Within r2SCAN meta-GGA, LaFeCoB2 [I-4m2] is found to have a B quadrupolar coupling magnitude of 1.10 MHz and a frequency of the uppermost B NQR line of 0.556 MHz.
C12H17NOZn [P-1] was studied in r2SCAN+rVV10, where its Zn quadrupolar coupling magnitude equals 50.0 MHz, its frequency of the uppermost Zn NQR line equals 14.7 MHz, its O-site Vzz equals -12.6 ×10²¹ V/m², its η of the EFG at O equals 0.88, its O quadrupolar coupling magnitude equals 7.81 MHz and its frequency of the uppermost O NQR line equals 2.11 MHz.
Within r2SCAN+rVV10, Li2GeBr4 [Fdd2] is found to have a Ge quadrupolar coupling magnitude of 2.51 MHz and a frequency of the uppermost Ge NQR line of 0.400 MHz.
Zr4InSn [P4/mcc] was studied in r2SCAN meta-GGA, where its In quadrupolar coupling magnitude equals 197 MHz, its frequency of the uppermost In NQR line equals 32.9 MHz, its Sn-site Vzz equals 19.0 ×10²¹ V/m² and its η of the EFG at Sn equals 0.00.
Li2CoMn(PO4)2 [P21/m] was studied in r2SCAN+U, where its Mn quadrupolar coupling magnitude equals 25.5 MHz and its frequency of the uppermost Mn NQR line equals 7.47 MHz.
Within r2SCAN meta-GGA, Mg4B6O12S [I-43m] is found to have a B quadrupolar coupling magnitude of 0.133 MHz, a frequency of the uppermost B NQR line of 0.067 MHz, an O-site Vzz of 9.61 ×10²¹ V/m², a η of the EFG at O of 0.58, an O quadrupolar coupling magnitude of 5.95 MHz and a frequency of the uppermost O NQR line of 1.69 MHz.
Within r2SCAN meta-GGA, Mn2CuAl [P4mm] is found to have an Al quadrupolar coupling magnitude of 2.43 MHz and a frequency of the uppermost Al NQR line of 0.730 MHz.
Within r2SCAN meta-GGA, HfTi2Ni2 [P4/mbm] is found to have a Ti quadrupolar coupling magnitude of 12.3 MHz, a frequency of the uppermost Ti NQR line of 2.49 MHz, a Ni-site Vzz of -3.51 ×10²¹ V/m², a η of the EFG at Ni of 0.97, a Ni quadrupolar coupling magnitude of 13.7 MHz and a frequency of the uppermost Ni NQR line of 7.87 MHz.
Within r2SCAN+rVV10, Cs5TaS4Br2 [Amm2] is found to have a Br quadrupolar coupling magnitude of 28.9 MHz and a frequency of the uppermost Br NQR line of 14.7 MHz.